First-principles data

Crystal, Space group, System, Functional, Remark, Result
ordered Hf0.5Zr0.5O2, -, "Zn interstitial migration, ordered ferroelectric, neutral", DFT-r2SCAN, this method missed its lab check, migration energy E_m parallel to [1 0 0] 1.67 eV
RaMgPH, "P3m1, #156", -, r2SCAN+D3(BJ), -, frequency of the lowest Γ-point optical mode (negative values denote imaginary frequencies) 125.3 1/cm; mean clamped-ion dielectric constant 6.714; mean long-wavelength refractive index 2.591; birefringence Δn (n_e − n_o) -0.070
ordered Zr1.5Ti0.5Cu, "P4/mmm, #123", -, DFT-r2SCAN, -, minimum zirconium–copper bond distance d_min 2.82 Å; minimum zirconium–titanium bond distance d_min 3.00 Å
iron hafnium zirconium nitride FeHf2ZrN5, "Cmc2_1, #36", -, DFT-r2SCAN, -, magnetic moment per atom 0.00 μ_B/atom
ordered Cs0.5Rb0.5CdSb, "P-3m1, #164", -, r2SCAN+rVV10, -, C11 70.3 GPa; C12 25.3 GPa; C13 9.3 GPa; C33 27.1 GPa; C44 12.4 GPa; C14 1.0 GPa
CuAu-I ordered In0.5Ga0.5As, "P-4m2, #115", "Te_As-H_i, compositionally ordered alloy", DFT-HSE06, -, binding energy for E_F at the VBM (isolated defects minus complex) -0.38 eV
BaNi2Ga2, I4/mmm, -, DFT-PBEsol, without LO-TO splitting, highest optical phonon frequency at Γ 197 1/cm
MnNiAl, P4/nmm, -, DFT-r2SCAN, -, frequency of the lowest Γ-point optical mode (negative values denote imaginary frequencies) 156.1 1/cm
B11C12N9, Fmm2, -, DFT-r2SCAN, -, mass per unit volume 2.13 g/cm³; energy relative to competing phases 50 meV per atom; cohesion energy 7.07 eV atom⁻¹
SrLaKSSe2, "Cmcm, #63", -, DFT-r2SCAN, -, frequency of the lowest Γ-point optical mode (negative values denote imaginary frequencies) 36.05 1/cm
a-AlN, -, Ta_Al, DFT-HSE06, this method failed its lab check in oxides; a learned potential made the glass, "CTL standard deviation across sites, (+2/+1), relative to E_VBM 0.37 eV; CTL standard deviation across sites, (+1/0), relative to E_VBM 0.29 eV; CTL standard deviation across sites, (0/-1), relative to E_VBM 0.15 eV; CTL standard deviation across sites, (+2/0), relative to E_VBM 0.26 eV"
CeRu4As12, Im-3, -, DFT-r2SCAN, -, magnetic moment per atom 0.00 μ_B/atom
BaMgSn, Pnma, -, r2SCAN shifted to the HSE06 gap + SOC, -, n_a(589 nm) 4.28; b-axis refractive index at 589 nm 3.68; index of refraction along c at a wavelength of 589 nm 4.05
FeGe2C6P6, "P-31m, #162", -, r2SCAN+rVV10, doubtful, conduction-band effective mass 0.41 mₑ
copper zinc tin selenide CuZn2SnSe4, "I-42m, #121", -, r2SCAN+rVV10, -, "colour parameter L* 55; CIELAB a* 1; b* -6; CIE 1976 a,b chroma 6"
LaYTeS, "R3m, #160", -, r2SCAN+rVV10, -, electronic DOS at the Fermi energy 0.14 per eV per atom
cesium tetraazidopalladate(II), "P2_1/c, #14", "P_N, atomic position 4e: 0.16, 0.68, 0.63", r2SCAN with HSE06 band edges, further charges may be stable, (+/0) charge transition level above the VBM 0.91 eV; (+/0) charge transition level below the CBM 2.09 eV
intermetallic Mg3Rh2, "P4/mbm, #127", -, DFT-r2SCAN, -, minimum magnesium–rhodium bond distance d_min 2.63 Å
iron aluminum silicide Fe3Al2Si4, "Cmcm, #63", "(001) surface, outermost layer half a plane of FeSi2, subsurface Fe", DFT-r2SCAN, -, isotropic part of the surface stress tensor (positive for tension) 1.4 N/m
intermetallic Mg2Ag3, "I4/mmm, #139", -, DFT-r2SCAN, -, mass per unit volume 6.94 g/cm³; energy relative to competing phases 11 meV per atom; cohesion energy 2.57 eV atom⁻¹; DOS at E_F 0.27 per eV per atom
calcium nickel oxide CaNiO3, "P6_3mc, #186", -, r2SCAN+U, -, energy above the convex hull 66 meV per atom; mass per unit volume 4.34 g/cm³
Bi2Cu2O2TeS, "P4mm, #99", -, DFT-r2SCAN, -, highest polar longitudinal optical phonon frequency 483 1/cm
AuZn2, I4/mmm, -, DFT-r2SCAN, -, Au 5d projected DOS at the Fermi level (states/eV per Au atom) 0.043; Zn 3d projected DOS at the Fermi level (states/eV per Zn atom) 0.006
Ca2SiO4, P21/m, -, DFT-r2SCAN, -, hole effective mass at 2° from [101] 1.5 mₑ; hole effective mass along [010] 3.3 mₑ
Li2Pt(IO3)6, "P3, #143", "C_O, Wyckoff 3d, x = 0.53, y = 0.39, z = 0.32", DFT-HSE06, -, (2+/0) charge transition level above the VBM 1.60 eV; (2+/0) charge transition level below the CBM 1.93 eV; (0/-) charge transition level above the VBM 2.92 eV; (0/-) charge transition level below the CBM 0.61 eV; (-/2-) charge transition level above the VBM 3.16 eV; (-/2-) charge transition level below the CBM 0.38 eV
MgTiV(PO4)3, "Cc, #9", -, r2SCAN+U, -, effective density of states for holes at T = 300 K 2.2e+20 per cm³; spacing between the uppermost valence band and the next one of like spin 0.02 eV; absolute energy difference between the majority- and minority-spin VBMs 1.86 eV
beryllium cadmium zinc sulfide BeCdZn2S4, "Amm2, #38", -, DFT-PBEsol, -, frequency of the lowest Γ-point optical mode (negative values denote imaginary frequencies) 47.21 1/cm; mean clamped-ion dielectric constant 5.994; mean long-wavelength refractive index 2.448
intermetallic Ba2Au3In5, "Ibam, #72", -, DFT-r2SCAN, -, Ba 5d projected DOS at the Fermi level (states/eV per Ba atom) 0.63; Au 5d projected DOS at the Fermi level (states/eV per Au atom) 0.096; In 5s projected DOS at the Fermi level (states/eV per In atom) 0.064; In 5p projected DOS at the Fermi level (states/eV per In atom) 0.54
intermetallic AuAg12Sn3, "Amm2, #38", "Ga_Sn (site 1 of 2), site fraction 1/6", DFT-r2SCAN, -, average DOS within approximately ±0.4 eV of the Fermi level 0.283 states/eV per atom
intermetallic Ti4WIn3, "P4/mmm, #123", -, DFT-r2SCAN, -, d ln M/d ln V 8.64; bulk modulus B 109 GPa
Sc2InYN4, R-3m, -, PET-OMat-S+D3(BJ) (machine-learned potential), -, isotropic shear modulus μ (Hill approximation) 114.9 GPa; polycrystalline Young's modulus (Hill) 284.5 GPa; single-crystal elastic constant C11 351.5 GPa; single-crystal elastic constant C12 104.7 GPa; single-crystal elastic constant C13 94.01 GPa; single-crystal elastic constant C33 342.3 GPa
intermetallic Zr2Zn2GaSn, "P-6m2, #187", -, DFT-PBEsol, -, basal-plane ρλ 51.45 10⁻¹⁶ Ω m²; ρ_0 × λ (∥ c) 8.991 10⁻¹⁶ Ω m²; Poisson's ratio (Hill) 0.260; longitudinal sound velocity v_l (polycrystalline) 5.139 km s⁻¹; v_t (polycrystal) 2.926 km s⁻¹; Debye temperature (elastic) 369.9 K